Al4AuGe2La (space group R-3m) by DFT (r2SCAN) => La 5d projected DOS at the Fermi level (states/eV per La atom) 0.54, La 4f projected DOS at the Fermi level (states/eV per La atom) 0.063, Au 5d projected DOS at the Fermi level (states/eV per Au atom) 0.024, Al 3p projected DOS at the Fermi level (states/eV per Al atom) 0.11, Ge 4s projected DOS at the Fermi level (states/eV per Ge atom) 0.011, Ge 4p projected DOS at the Fermi level (states/eV per Ge atom) 0.13
melt-quenched amorphous Si42Se58 (at.%) by DFT (r2SCAN) (remark: a learned potential made the glass) => static dielectric constant 6.28
AgGa3Zr5 (space group P63/mcm), (11-22)-oriented surface by DFT (r2SCAN) => surface energy per unit area 1.67 J/m²
Hf3SSe2Te3 (space group P3m1), biaxially strained by -4.5% in the (0001) plane by MN12-SX => calculated E_gap 0.00 eV
HfTa3Si2C6 (space group P3m1) by MS-PBEl => average volume per atom 13.2 Å³ per atom
Cs4Th2(P2S6)3 (space group P-1) by r2SCAN+rVV10 => average Bader volume of Cs 38.0 Å^3, average Bader volume of Th 20.5 Å^3, average Bader volume of P 10.8 Å^3, average Bader volume of S 30.1 Å^3
BaSc2Sn2O (space group P4/mmm) by DFT (r2SCAN) => average volume per atom 23.6 Å³ per atom
BaN2Ti (space group P4/nmm) by r2SCAN+rVV10 => average volume per atom 15.8 Å³ per atom
monoclinic silicon arsenide, self-localized hole by r2SCAN+rVV10 (remark: no self-trapped carrier was found) => trapping energy E_trap 0.00 eV
2H-barium nickelate by r2SCAN+U+rVV10 => density 6.23 g/cm3, decomposition energy ΔE_d (compound minus competing phases) -72 meV per atom
AlAu6Ba2Zn (space group R-3m) by DFT (r2SCAN) => occupation n_5p per Ba atom 6.0, DOS-weighted average of E − E_F over occupied Ba 5p states -14.17 eV, occupation n_5d per Au atom 9.8, DOS-weighted average of E − E_F over occupied Au 5d states -4.64 eV, occupation n_3d per Zn atom 10, DOS-weighted average of E − E_F over occupied Zn 3d states -7.60 eV
GaIn3PSb3 (space group R3m) by DFT (PBEsol) (remark: without LO-TO splitting) => maximum zone-center phonon frequency (no LO-TO splitting) 296 cm^-1